Calculated properties

r2SCAN meta-GGA predicts that LiBe2BS4 (Pmn21) has a conventional cell volume of 234.7 Å³ and a number of atoms in the cell of 16.

BLYP predicts that Sr2TiNbO6 (C2/m) has a conventional cell volume (Z = 2) of 263.3 Å³ and a volume per atom of 13.17 Å³.

PET-MAD-S 1.6 (machine-learned potential) gives Ga5AlAs6 (P3m1) a conventional cell volume (Z = 1) of 274.0 Å³.

DFT (PBEsol) predicts that Sn2Ge2RuP4 (P1) has a conventional cell volume (9 atoms) of 177.6 Å³ and a volume per atom of 19.74 Å³.

r2SCAN meta-GGA gives La12Ni5Zn (Immm) a conventional cell volume (Z = 2) of 1021 Å³.

r2SCAN+rVV10 gives RbYbS2 (R-3m) a conventional cell volume (hexagonal axes, 12 atoms) of 315.5 Å³.

r2SCAN meta-GGA predicts that Na2PdP (Cmcm) has a conventional cell volume (Z = 4) of 323.8 Å³ and a volume per atom of 20.24 Å³.

r2SCAN meta-GGA gives LaPrMg4 (P4/nmm) a conventional cell volume (Z = 2) of 331.4 Å³.

r2SCAN meta-GGA gives Na3Li8Ti19WB48 (P6/mmm) a conventional cell volume of 806.6 Å³ and a number of formula units Z of 1.

r2SCAN meta-GGA gives LiCo2Se2 (Cmcm) a conventional cell volume (Z = 4) of 358.6 Å³.

DFT (PBEsol) predicts that LiHfPdAl (F-43m) has a conventional cell volume (16 atoms) of 246.7 Å³ and a volume per atom of 15.42 Å³.

DFT (PBE) gives Ni (Fm-3m) a conventional cell volume (4 atoms) of 43.57 Å³ and a volume per atom of 10.89 Å³.

HSE06 hybrid DFT predicts that K2Pt3S4 (R-3m) has a conventional cell volume (hexagonal axes) of 700.9 Å³ and a number of formula units Z of 3.

PET-MAD-S 1.6 (machine-learned potential) gives Hf6Zn4CdSi (Cmmm) a conventional cell volume of 432.7 Å³ and a number of atoms in the cell of 24.

PET-OMAD-S+D3(BJ) (machine-learned potential) predicts that MgZnS2 (Pmc2_1) has a conventional cell volume of 162.1 Å³, a number of formula units Z of 2 and a volume per atom of 20.27 Å³.

r2SCAN meta-GGA predicts that Ti2W5 (R-3m) has a conventional cell volume (hexagonal axes, 21 atoms) of 332.6 Å³.